Computed values

Na2LuMoO4(PO4) (Ibca), Nb on Mo's site by r2SCAN with HSE06 band edges (remark: further charges may be stable) -> emission FWHM at room temperature for electron capture in charge state 0 0.74 eV